## triclinic CrZr$_{31}$O$_{15}$N$_{33}$ (P1, no. 1)
r2SCAN results
unit cell volume (80 atoms): 1038 Å³

## Ta4P4Te3Se (C2)
PBEsol results
remark: doubtful: it relaxed to a cell whose proportions differ from the given one's by over 8%
volume of the conventional unit cell: 446.7 Å³
number of formula units Z: 2

## CdZnS2 (P3m1)
PBE+D3(BJ) results
unit cell volume (4 atoms): 89.62 Å³

## Cs3K3ZnSe4 (P63mc)
PBE results
cell volume: 830.8 Å³
number of formula units Z: 2